Simulation summary

With DFT-r2SCAN, we obtain for hexagonal Hf2CuC (#194) a volume of the conventional unit cell of 122.7 Å³ and a number of formula units Z of 2.
Calculations on orthorhombic MoCu3 (#59) with HISS yield a unit cell volume (Z = 2) of 101.3 Å³ and a volume per atom of 12.66 Å³.
Calculations on tetragonal molybdenum(IV) oxide with DFT-PBEsol yield a volume of the unit cell of 67.50 Å³, a number of atoms in the cell of 6 and a volume per atom of 11.25 Å³.
With DFT-r2SCAN, we obtain for Ta5GaSn2 (I4/mcm) a volume of the unit cell of 579.2 Å³ and a number of formula units Z of 4.
Calculations on tetragonal lanthanum gallium oxide (#140) with DFT-PBEsol yield a volume of the conventional unit cell of 232.9 Å³ and a number of formula units Z of 4.
With r2SCAN+rVV10, we obtain for orthorhombic calcium magnesium dioxide (#59) a conventional cell volume of 91.92 Å³ and a number of formula units Z of 2.
With DFT (LDA), we obtain for cubic Cs2KScCl6 (#225) a volume of the unit cell of 1176 Å³ and a number of atoms in the cell of 40.
Calculations on rhombohedral ordered Zr0.5Ti0.5N (#166) with DFT-PBE yield a volume of the conventional unit cell (hexagonal axes) of 131.4 Å³ and a number of atoms in the cell of 12.
With r2SCAN+rVV10, we obtain for orthorhombic YNiSi2 (#63) a conventional cell volume of 256.5 Å³ and a number of atoms in the cell of 16.
Calculations on cubic CoW3 (#225) with EAM (force field) yield a unit cell volume (Z = 4) of 243.1 Å³.
Calculations on rhombohedral Sr2HfZrO6 (#148) with PBE0 yield a unit-cell volume (hexagonal axes) of 413.1 Å³ and a number of formula units Z of 3.
With PBEsol+U, we obtain for cubic GdRu3 (#221) a volume of the unit cell (Z = 1) of 64.32 Å³.
With SevenNet-l3i5 (machine-learned potential), we obtain for rhombohedral Co3NiSi4 (#146) a unit cell volume (hexagonal axes, Z = 3) of 263.5 Å³ and a volume per atom of 10.98 Å³.
Calculations on hexagonal ordered Cd0.75Zn0.25O (#187) with DFT (LDA) yield a unit cell volume of 111.1 Å³ and a number of atoms in the cell of 8.
Calculations on triclinic RuP3 (#2) with DFT-r2SCAN yield a unit-cell volume (Z = 4) of 244.8 Å³ and a volume per atom of 15.30 Å³.
With DFT (LDA), we obtain for RbYS2 (R3m) a unit-cell volume (hexagonal axes, 12 atoms) of 308.1 Å³.